Computed values

Task: estimate the PBEsol result for a Sb dopant on a Ge site in W2GeSi3 [P21/m, #11] (1 in 4).
Answer: D(E) averaged from about 0.4 eV below to about 0.4 eV above EF 0.191 states/eV per atom

Q: What does HSEsol give for WTa4C2N3 [Cm, #8]?
A: The D(E) averaged from about 0.4 eV below to about 0.4 eV above EF is 0.278 states/eV per atom.

Q: What does PBEsol give for a Ge dopant on a Bi site (6-fold site) in Bi4Ba3Li4 [C2/m, #12] (1 in 12)?
A: The D(E) averaged from about 0.4 eV below to about 0.4 eV above EF is 0.278 states/eV per atom.

Task: estimate the r2SCAN result for T′-type Ni2La3O6 (+2.4% biaxial strain in the (001) plane, other dimensions held).
Answer: D(E) averaged from about 0.4 eV below to about 0.4 eV above EF 0.249 states/eV per atom, total energy per atom referenced to zero strain 17.87 meV/atom and mean in-plane normal stress in the tension-positive convention 8.594 GPa

Task: estimate the HSE06 result for La4MgAgPb2 [P4/mmm] (1 + 1 superlattice).
Answer: D(E) averaged from about 0.4 eV below to about 0.4 eV above EF 0.638 states/eV per atom

Task: estimate the OFR2 result for TaN [Cmcm, #63].
Answer: D(E) averaged from about 0.4 eV below to about 0.4 eV above EF 0.249 states/eV per atom

In experiments on AlMnGe (Cu2Sb type, P4/nmm), the ordered moment is 1.7 μB (for Mn, M(I) site).
Task: estimate the r2SCAN result for AlMnGe [Pmmn, #59] (spins up-down-up-down).
Answer: D(E) averaged from about 0.4 eV below to about 0.4 eV above EF 0.463 states/eV per atom and maximum atom-resolved spin moment 3.234 μ_B

Q: What does LDA (VWN) give for CoTiSi [Pnma, #62] (+1% uniaxial strain along [100])?
A: The D(E) averaged from about 0.4 eV below to about 0.4 eV above EF is 0.766 states/eV per atom.

Task: estimate the r2SCAN+SOC result for a neutral missing Sr atom in Sn3Zn4AuSr2 [P-4m2, #115] (30-atom cell).
Answer: D(E) averaged from about 0.4 eV below to about 0.4 eV above EF 0.334 states/eV per atom

Q: What does HSE06 give for Ga2Rh4CrAl [P4/mmm, #123] (at 12 GPa)?
A: The D(E) averaged from about 0.4 eV below to about 0.4 eV above EF is 0.324 states/eV per atom and the maximum atom-resolved spin moment is 3.256 μ_B.

Q: What does optB88-vdW give for AlMn2Si [Immm, #71]?
A: The D(E) averaged from about 0.4 eV below to about 0.4 eV above EF is 0.628 states/eV per atom, the spin polarization near the Fermi level is -40.64 % and the maximum atom-resolved spin moment is 1.928 μ_B.

Q: What does LDA give for a neutral Ga interstitial in In12GaSn3 [P4/mmm] (32-atom cell)?
A: The D(E) averaged from about 0.4 eV below to about 0.4 eV above EF is 0.494 states/eV per atom.

Q: What does OFR2 give for ZrTa4CrB6 [P2/m, #10]?
A: The D(E) averaged from about 0.4 eV below to about 0.4 eV above EF is 0.287 states/eV per atom.

Task: estimate the PBEsol result for Lu4NbV3Si4 [I-42m] (remark: doubtful: two programs disagree under PBEsol).
Answer: D(E) averaged from about 0.4 eV below to about 0.4 eV above EF 0.799 states/eV per atom

Q: What does vdW-DF-cx give for Rh2IrW [Amm2, #38]?
A: The D(E) averaged from about 0.4 eV below to about 0.4 eV above EF is 0.677 states/eV per atom.

Q: What does r2SCAN give for Ga5Al3N5As3 [Pm]?
A: The D(E) averaged from about 0.4 eV below to about 0.4 eV above EF is 0.114 states/eV per atom.

Task: estimate the rMS-RPBEl result for PdAu4 [I4/m].
Answer: D(E) averaged from about 0.4 eV below to about 0.4 eV above EF 0.333 states/eV per atom

Task: estimate the HSE06 result for Sn2Ag2Ba [Fmmm, #69].
Answer: D(E) averaged from about 0.4 eV below to about 0.4 eV above EF 0.341 states/eV per atom

Task: estimate the HSE06 result for a neutral missing Sb atom (10-fold site) in In4Au3Sb2 [P3m1, #156] (36-atom cell).
Answer: D(E) averaged from about 0.4 eV below to about 0.4 eV above EF 0.320 states/eV per atom

Task: estimate the MN15-L result for Si9C7 [P3m1, #156] (at 2 GPa).
Answer: D(E) averaged from about 0.4 eV below to about 0.4 eV above EF 0.167 states/eV per atom

Task: estimate the PBEsol result for Mn3Ir2PdNi6 [Pmm2].
Answer: D(E) averaged from about 0.4 eV below to about 0.4 eV above EF 1.096 states/eV per atom, spin polarization near the Fermi level 22.61 % and maximum atom-resolved spin moment 3.292 μ_B

Task: estimate the r2SCAN+D3(BJ)-ATM result for Ag6Sc2Mg3Ca [I4mm, #107].
Answer: D(E) averaged from about 0.4 eV below to about 0.4 eV above EF 0.489 states/eV per atom and enthalpy of mixing ΔH_mix from the P4/mmm end members Ca2ScAg3 and Mg2ScAg3 12.98 meV/atom

Task: estimate the LDA result for Ga3Rh4Sc [R-3m, #166].
Answer: D(E) averaged from about 0.4 eV below to about 0.4 eV above EF 0.345 states/eV per atom

Task: estimate the r2SCAN+D3(BJ) result for ZrSn3Te8 [R-3m].
Answer: D(E) averaged from about 0.4 eV below to about 0.4 eV above EF 0.529 states/eV per atom